DFT results

Ba3LaO4 [C2/m, no. 12], (11-1)-oriented surface
functional: r²SCAN+rVV10
surface energy: 0.64 J/m2

Al7Zn [Fm-3m, no. 225]
functional: r2SCAN
energy of formation: 0.02 eV/atom

RhTe2/4H-SiC(0001)
functional: r2SCAN
interface energy: 0.93 J/m²

CeAg2Sc2S6 [C2/m]
functional: r2SCAN
mean electron mass: 44.00 m_e

Au4Nb5Pd [P4/mmm, no. 123]
functional: r2SCAN
unscreened plasma energy of free electrons: 6.35 eV
least unscreened plasma energy over polarisations: 4.80 eV
lowest plasmon: 13.06 eV
plasmonic quality −ε1/ε2 at 633 nm: 0.51
sunlight absorbed by an opaque piece: 33 %
daylight through a 10 nm film: 27 %

Ga17As15 [I-43m]
functional: r²SCAN+rVV10
net moment: 0.00 μB/atom

Br6CsInNp [P312, no. 149]
functional: r²SCAN+rVV10
distance to the next valence band of its spin: 0.01 eV

Ba6Hf5S16 [I4/mmm, no. 139]
functional: HSE06
calculated band gap: 1.34 eV

Au4BrCs5 [Immm, no. 71]
functional: r2SCAN
calculated least direct gap with spin-orbit coupling: 2.62 eV

Li2Mn5O16P4 [P-1, no. 2]
functional: r²SCAN+U
mean Bader basin volume (Li): 3.6 Å³
mean Bader basin volume (Mn): 11.1 Å³
mean Bader basin volume (P): 2.8 Å³
mean Bader basin volume (O): 15.9 Å³

PSc3Te2 [C2/m, no. 12]
functional: r2SCAN
mean Bader charge (Sc): 1.59 e
mean Bader charge (P): -2.07 e
mean Bader charge (Te): -1.35 e

BaGa3Pd [Cmcm, no. 63]
functional: r2SCAN
mean Bader basin volume (Ba): 25.2 Å³
mean Bader basin volume (Pd): 23.6 Å³
mean Bader basin volume (Ga): 19.9 Å³

GaPt6Y2 [C2/m, no. 12]
functional: r2SCAN
elastic constant (C44): 27.9 GPa
elastic constant (C55): 45.8 GPa
elastic constant (C66): 83.5 GPa
elastic constant (C15): 7.2 GPa
elastic constant (C25): -3.3 GPa
elastic constant (C35): 13.5 GPa

BaF2(111) (Fm-3m) grown on Tl2PtCl6(111) (Fm-3m)
functional: r²SCAN+rVV10
work of separation: 0.31 J/m²
shortest distance across: 2.63 Å
interface dipole: -0.39 eV

AuCaTe3Y [P21/m, no. 11]
functional: r²SCAN+rVV10
nearest neighbours (Au–Te): 2.76 Å
nearest neighbours (Y–Te): 3.03 Å
nearest neighbours (Ca–Te): 3.20 Å

Ruddlesden-Popper HfO4Sr2, vacancy on the O sublattice, 4e site at (0, 0, 0.16), most favorable growth conditions for the defect
functional: r²SCAN with HSE06 band edges
remark: further charges may be stable; The perfect crystal gains by a distortion that a defect or a carrier set off in another calculation, so it is probably unstable at 0 K, and these numbers are for the undistorted form
formation energy with Fermi level in mid gap: -1.67 eV

ordered W0.5Mo0.5Si [P4mm, no. 99], (110)-oriented surface, 8.9 Å thick
functional: r2SCAN
density of states within about 0.2 eV of the Fermi level: 0.449 states/eV per atom

CaPO3 [P21/c], at 600 K
functional: r2SCAN
cubic forces at classical thermal displacements percent of harmonic: 21
four phonon percent of heat carrying phonons scattering: 21
tunnelling percent of conductivity: 21

TaSe3 (tantalum triselenide) [P21/m, no. 11], wavelength: 633, thickness: 10
functional: r²SCAN, from the optical spectrum
plasma energy of the free electrons: 0.97 eV

ordered ZnSe0.25S0.75 [P-43m, no. 215], Se antisite on the Zn site
functional: r²SCAN with HSE06 band edges
transition level above valence band (-1/-2): 2.21 eV
transition level below conduction band (-1/-2): 0.82 eV

PbS(100) (Fm-3m) grown on Ca4As2O(001) (I4/mmm)
functional: r²SCAN+rVV10
work of separation: 0.67 J/m²
shortest distance across: 2.78 Å
interface dipole: 0.66 eV

BaO12Rh2Se4 [P2/c, no. 13]
functional: r2SCAN
elastic constant (C11): 84.3 GPa
elastic constant (C12): 52.1 GPa
elastic constant (C13): 24.8 GPa
elastic constant (C22): 129 GPa
elastic constant (C23): 45.5 GPa
elastic constant (C33): 118 GPa

IrMnO6Sc [P-31c, no. 163]
functional: r²SCAN+U
remark: without LO-TO splitting
top optical phonon: 598 cm-1

Rb2LiAlSb2 [Ibam]
functional: r²SCAN+rVV10
nearest neighbours (Al–Sb): 2.74 Å
nearest neighbours (Li–Sb): 2.94 Å
nearest neighbours (Rb–Sb): 3.63 Å

AlCuP2Se6 [R3, no. 146]
functional: r²SCAN and r²SCAN+rVV10
remark: signs depend on the cell's orientation
Pockels coefficient (r33): 1.83 pm/V
Pockels coefficient (r22): 1.50 pm/V
Pockels coefficient (r51): -0.44 pm/V
Pockels coefficient (r13): -0.37 pm/V
Pockels coefficient (r11): -0.23 pm/V
Pockels coefficient (r41): -0.02 pm/V

Sr4Te3 [R-3m], at 2 GPa
functional: LC-ωPBE
volume: 38.2 Å³/atom

Cu4S3 [P63/m, no. 176], (0001)-oriented surface
functional: r2SCAN
work function: 5.34 eV

Ag2Ti2P2S11 [Pnma]
functional: r²SCAN+rVV10
electrons per atom (filled shells, Ag 4d): 9.9
band centre from the valence band top (filled shells, Ag 4d): -2.99 eV
electrons per atom (filled shells, Ti 3d): 2.7
band centre from the valence band top (filled shells, Ti 3d): -2.87 eV
electrons per atom (filled shells, P 3p): 2.8
electrons per atom (filled shells, S 3p): 4.5

Ti3V [Fm-3m, no. 225]
functional: r²SCAN+SOC
orbital moments (spins along b, V): -0.023 μB
orbital moments (spins along [1 0 −1], V): -0.023 μB

Hf2O8SnZr [I-42m, no. 121]
functional: PBEsol
static permittivity: 84.5

hcp technetium [P63/mmc, no. 194], (10-11)-oriented surface, terminated by Tc over Tc
functional: r2SCAN
tensile surface stress averaged over directions: 4.8 N/m

Sr2NiAgN [P4/mmm]
functional: r2SCAN
colour CIELAB (L*): 73
colour CIELAB (a*): 0.00
colour CIELAB (b*): 0.00
colour CIELAB (C*): 0.00